orthorhombic SrCa₂Zn₄ (#71) | r2SCAN | volume per atom 25.8 Å3/atom
Pa-3 PdAs2(111) on R-3 Zn2SiO4(21-31) | r2SCAN+rVV10 with HSE06 band edges (remark: this method failed a lab check: a barrier's change between two metals on one substrate) | Schottky barrier Φ_n 1.74 eV | Schottky barrier Φ_p 3.11 eV
orthorhombic La₃Pd₃Ge (#44), (0 1 0) facet, 8.6 Å film | r2SCAN+SOC | theoretical E_gap 0.00 eV
CoP (Pnma) | MS2 | orientation-averaged shear modulus G 117 GPa | isotropic Young's modulus 291 GPa | polycrystalline Poisson's ratio ν 0.245 | elastic stiffness coefficient c11 360 GPa | elastic stiffness coefficient c12 122 GPa | elastic stiffness coefficient c13 104 GPa
monoclinic K₂ZrBr₂Cl₄ (#12) | r2SCAN+rVV10 | VB1–VB2 splitting 0.00 eV
MnMo₆Se₈ Chevrel phase | r2SCAN | largest local spin moment inside an integration sphere 4.32 Bohr magnetons
dehydroxylated pyrophyllite (Al2Si4O11) (P-1), Cl on O's site, site 1a at 0 0 0 | r2SCAN+rVV10 with HSE06 band edges (remark: further charges may be stable) | transition level ε(+/-) measured from the VBM 4.43 eV | transition level ε(+/-) measured down from the CBM 1.69 eV
In₂O₃ (100)/Rb₂CaH₄ (001) heterointerface | r2SCAN+rVV10 with HSE06 band edges | valence-band edge of the film above that of the substrate -0.80 eV | conduction-band edge of the film above that of the substrate -2.62 eV
monoclinic RuS₃O₉ (#9) | r2SCAN + spin-orbit coupling | valence-band spin splitting 7 meV | valence-band linear Rashba/Dresselhaus spin-splitting coefficient 0.09 eV Å | energy separation of the spin-split conduction bands 0.00 meV | linear spin-splitting coefficient of the conduction band 0.07 eV Å
PrSn2 (Cmmm) | r2SCAN | energy below which phonons contribute half of the electrical resistivity at 77 K 8.8 meV
trigonal Mg₂CoBr₆ (#162) | r2SCAN+U+rVV10 | largest local spin moment inside an integration sphere 2.67 Bohr magnetons
tetragonal Ta₃V₄Sn (#123), neutral tantalum vacancy (site 3 of 3), 32-atom cell | r2SCAN+D3(BJ)+SOC | mean density of states in a window of roughly ±0.4 eV centred on E_F 1.092 states/eV per atom